First-principles data

As₂NiV (Pnma) | r²SCAN | volume of the unit cell 225.3 Å³ | number of atoms in the cell 16
AcGaGe₃Rh₆ (I4mm) | r²SCAN | volume of the conventional unit cell 382.6 Å³ | number of atoms in the cell 22
FeSi₂ (Cmce) | r²SCAN+rVV10 | volume of the unit cell (48 atoms) 583.6 Å³
InO₆Pb₂Ta (R3) | r²SCANh | unit-cell volume (hexagonal axes) 413.7 Å³ | number of formula units Z 3
Rh₂Ta₃V (Fmm2) | HSE | cell volume V 390.0 Å³ | number of formula units Z 4 | volume per atom 16.25 Å³
Ni3In (P63/mmc) | HSE (remark: doubtful) | volume of the conventional unit cell (8 atoms) 105.5 Å³
Cu₄YZn₂ (I4/mmm) | r²SCAN+rVV10 | volume of the unit cell 199.5 Å³ | number of formula units Z 2
CoCu₂O₂₄P₆Ti₃ (P1) | r²SCAN+U | conventional cell volume 434.9 Å³ | number of formula units Z 1
ordered GaSb₀.₇₅P₀.₂₅ (P4̄3m) | GGA-PBEsol | unit cell volume 210.1 Å³ | number of atoms in the cell 8
Pb3CGe2 (P3m1) | GGA-PBE | cell volume V 172.0 Å³ | number of atoms in the cell 6
WMo3 (P4/mmm) | GGA-PBEsol | unit cell volume 61.77 Å³ | number of formula units Z 1
SiS2-type BeBr₂ | r²SCAN | volume of the conventional unit cell (12 atoms) 344.5 Å³ | volume per atom 28.71 Å³
Ag2HfCl6 (R-3) | r²SCAN | unit cell volume (hexagonal axes) 678.0 Å³ | number of atoms in the cell 27 | volume per atom 25.11 Å³
AlGaMn₂Nb₂Ni₂ (P4̄m2) | r²SCAN | conventional cell volume 105.2 Å³ | number of formula units Z 1
B₄MoTh (Cmmm) | GGA-PBEsol | unit-cell volume 266.8 Å³ | number of formula units Z 4
Hf₃N₇Si₄ (Immm) | PET-MAD-S 1.6 (machine-learned potential) | volume of the unit cell 274.8 Å³ | number of atoms in the cell 28